When (H3O)2KAlF6 (No. 205) is calculated with r²SCAN, the energy above the hull (EAH) is 0.0 meV/atom, the atomisation energy per atom is 4.05 eV per atom and the D_calc is 2.28 g/cc. When a PbO/SnS van der Waals heterostructure is calculated with r2SCAN+rVV10 with HSE06 band edges (remark: this method failed a lab check: barrier for holes), the hole barrier from SnS into PbO is 0.433 eV. When CuGaSn2O6 (No. 146) is calculated with GGA-PBEsol (remark: without LO-TO splitting), the highest-frequency Γ mode without LO–TO splitting is 609 cm^-1. When ordered AlSb0.75As0.25 (No. 215) is calculated with r2SCAN+rVV10, the shear modulus is 34.7 GPa, the elastic modulus (E) is 87.5 GPa, the ν is 0.26, the D_calc is 4.14 g/cc, the bulk modulus of elasticity is 61.2 GPa and the universal elastic anisotropy index is 0.46. When MnFe2In3 (No. 65) is calculated with PET-OMat-S (machine-learned potential), the lowest zone-centre optic mode frequency (negative when imaginary) is 90.73 cm^-1. When Y2GeTaN5 (No. 36) is calculated with r²SCAN (remark: has imaginary modes), the optical dielectric constant is 8.55, the refractive index (RI) is 2.92, the refractive index anisotropy (Δn) is 0.365, the below-bandgap Fresnel reflectance is 0.240, the electronic polarizability is 18.6 Å³ per formula unit and the highest polar longitudinal optical phonon frequency is 866 cm^-1. We ran r2SCAN+rVV10 on GeBPO5 (No. 14) and found that its D_calc is 3.37 g/cc, its E_hull (compound itself excluded from the hull) is 61 meV/atom and its atomisation energy per atom is 5.70 eV per atom. When BiZnO2Cl (No. 11) is calculated with r2SCAN+rVV10, the maximum acousto-optic figure of merit M_2 for longitudinal waves is 66.54 10⁻¹⁵ s³/kg, the Brillouin figure (n⁷p²/ρv)_max is 611 10⁻⁹ m² s/kg, the pressure derivative of the average refractive index (dn/dP) is 41.27 10⁻³ per GPa and the highest photoelastic stress coefficient is 43.63 per TPa. When KEu(SO4)F (P-1) is calculated with r²SCAN, the m_e* at 8° from [101] is 0.55 m_0, the m_e* at 7° from [110] is 0.57 m_0 and the m_e* at 5° from [1−1−1] is 0.58 m_0. When Sc4As3Se (No. 65) is calculated with GGA-PBEsol, the lowest zone-centre optic mode frequency (negative when imaginary) is 104.2 cm^-1. When mobile electrons in tetragonal lanthanum oxychloride is calculated with r2SCAN+SOC, the thermopower S with 1e+18 carriers/cm³ at 600 K is -559 μV/K, the thermopower S with 1e+19 carriers/cm³ at 600 K is -362 μV/K, the thermopower S with 1e+20 carriers/cm³ at 600 K is -176 μV/K and the thermopower S with 1e+21 carriers/cm³ at 600 K is -48 μV/K. When BiInO2 (No. 194) is calculated with r2SCAN+SOC (remark: The undoped crystal's own electrons and holes change the coefficient by 10 μV/K or more up to 10²¹ per cm³ at 300 K, up to 10²¹ at 600 K and up to 10²¹ at 900 K, and the second set's often at heavier doping and lower temperature too. Those values, of which some even have their sign reversed, hang on the overlap, and on giving electrons and holes the same relaxation time. r2SCAN can close a real gap), the number density of carriers of each sign without doping at 300 K is 5e+21 cm⁻³, the number density of carriers of each sign without doping at 600 K is 5e+21 cm⁻³ and the number density of carriers of each sign without doping at 900 K is 5e+21 cm⁻³.